Computed values

CuCd2GaSeS3 in Cm was studied in DFT (r2SCAN), where its magnetic moment per formula unit equals 0.00 μB.
Rh₅Fe in P4/mmm, No. 123 was studied in WC (remark: not the ground state), where its magnetic moment per formula unit equals 2.34 μB.
Na₃NiH₅ in P4/nmm, No. 129 was studied in DFT (r2SCAN), where its magnetic moment per formula unit equals 0.00 μB.
Within r²SCAN+rVV10, Gd5Bi3 in Pnma is found to have a magnetic moment per formula unit of 0.00 μB.
Within DFT (PBEsol), Sr₂RuZnO₆ in I4/m, No. 87 is found to have a magnetic moment per formula unit of 2.00 μB.
K₂₄Al₂Si₂Sb₆P₆Te in P3̄, No. 147 was studied in DFT (r2SCAN), where its magnetic moment per formula unit equals 0.00 μB.
Within HSE06+D3, LiTcO₂F₄ in P4̄2₁m, No. 113 is found to have a magnetic moment per formula unit of 0.00 μB.
Ba3Cd2Zn4O9 in C2/m was studied in DFT (r2SCAN), where its magnetic moment per formula unit equals 0.00 μB.
Within DFT (r2SCAN), Sr₃Fe₂O₇ in I4/mmm, No. 139 (remark: the magnetic order is undecided) is found to have a magnetic moment per formula unit of 7.85 μB.
RbCrCl₃ in I4/mcm, No. 140 was studied in r²SCAN+U+rVV10, where its magnetic moment per formula unit equals 4.0 μB.
L12 AlFe₃ in Pm3̄m, No. 221 was studied in DFT (LDA), where its magnetic moment per formula unit equals 6.93 μB.
Within DFT (r2SCAN), Ti₄Hg₂InC₃ in R3m, No. 160 is found to have a magnetic moment per formula unit of 0.00 μB.
BaInSn in P6̄m2, No. 187 was studied in DFT (r2SCAN), where its magnetic moment per formula unit equals 0.00 μB.
Within r²SCAN+U+rVV10, Cs2RbMnCl6 in I4/mmm is found to have a magnetic moment per formula unit of 4.0 μB.
Ti₃W(PO₄)₆ in R3, No. 146 was studied in r²SCAN+U+rVV10, where its magnetic moment per formula unit equals 0.00 μB.
Within DFT (r2SCAN), Ba₂UN₃ in Cmme, No. 67 is found to have a magnetic moment per formula unit of 0.00 μB.
Within DFT (PBE), Ga₂Zr₅N₃ in R3̄m, No. 166 is found to have a magnetic moment per formula unit of 0.00 μB.
Sc3Ni2Si3 in Cmcm was studied in DFT (r2SCAN), where its magnetic moment per formula unit equals 0.00 μB.
Within AM05, Ni₅Si in Cmmm, No. 65 is found to have a magnetic moment per formula unit of 0.32 μB.
Within r²SCAN+rVV10, KGdMnSe₃ in Cmcm, No. 63 is found to have a magnetic moment per formula unit of 0.00 μB.
Within hybrid DFT (HSE06), BaMnNiSb₂ in F222, No. 22 (remark: doubtful: it relaxed to a cell whose proportions differ from the given one's by over 8%; another spin order may be lower) is found to have a magnetic moment per formula unit of 5.0 μB.
Na₃Fe₂Cl₈ in C2/m, No. 12 was studied in r²SCAN+U+rVV10, where its magnetic moment per formula unit equals 9.00 μB.
Within DFT (r2SCAN), Fe₅Pt in Cmmm, No. 65 is found to have a magnetic moment per formula unit of 14.68 μB.
Cs₂NaI in R3̄m, No. 166 was studied in DFT (r2SCAN), where its magnetic moment per formula unit equals 0.00 μB.